RhF3 in R-3c, Fe on Rh's site; r²SCAN with HSE06 band edges; N_unpaired (q = 0) 5
Sr2AlNbO6 in Fm-3m, interstitial H; r²SCAN with HSE06 band edges; N_unpaired (q = +1) 0.00; N_unpaired (q = 0) 1; N_unpaired (q = -1) 0.00
baddeleyite titanium dioxide, fluorine-on-oxygen substitution, site 4e at 0.44 0.18 0.65; r²SCAN with HSE06 band edges (remark: further charges may be stable); N_unpaired (q = +1) 0.00; N_unpaired (q = 0) 1
ordered In₀.₇₅Al₀.₂₅As in P4̄3m, cubic, arsenic-on-indium antisite; r²SCAN+rVV10 with HSE06 band edges; N_unpaired (q = +2) 0.00; N_unpaired (q = +1) 1; N_unpaired (q = 0) 0.00
ordered Mg₀.₅Cd₀.₅Te₀.₅Se₀.₅ in R3m, rhombohedral, cobalt-on-magnesium substitution; r²SCAN+rVV10 with HSE06 band edges; N_unpaired (q = 0) 3; N_unpaired (q = -1) 2
Rb4ThMo4O16 in C2/c, Nb on Th's site; r²SCAN with HSE06 band edges; N_unpaired (q = +1) 0.00; N_unpaired (q = 0) 1; N_unpaired (q = -1) 2; N_unpaired (q = -2) 3
Sr2CoTaO6 in Fm-3m, La on Sr's site; r²SCAN with HSE06 band edges (remark: further charges may be stable); N_unpaired (q = +1) 0.00; N_unpaired (q = 0) 1
Au₂O₇Se₂ in Pba2, orthorhombic, gold monovacancy; r²SCAN+rVV10 with HSE06 band edges (remark: further charges may be stable); N_unpaired (q = +1) 0.00; N_unpaired (q = -1) 0.00; N_unpaired (q = -2) 1
InRb₆P₃S₁₄ in C2/c, monoclinic, arsenic-on-sulfur substitution, site 8f at 0.13 0.39 0.24; r²SCAN+rVV10 with HSE06 band edges; N_unpaired (q = +1) 0.00; N_unpaired (q = 0) 1; N_unpaired (q = -1) 0.00
lanthanum tantalate in Cmc2₁, orthorhombic, interstitial lanthanum; r²SCAN with HSE06 band edges (remark: further charges may be stable; The perfect crystal gains by a distortion that a defect or a carrier set off in another calculation, so it is probably unstable at 0 K, and these numbers are for the undistorted form); N_unpaired (q = +3) 0.00; N_unpaired (q = +2) 1
AlVO4 in C2/m, Al on V's site; r²SCAN with HSE06 band edges; N_unpaired (q = +1) 1; N_unpaired (q = -1) 1; N_unpaired (q = -2) 0.00
AgCuHgSiS4 in I-4, Al on Si's site; r²SCAN with HSE06 band edges; N_unpaired (q = 0) 1; N_unpaired (q = -1) 0.00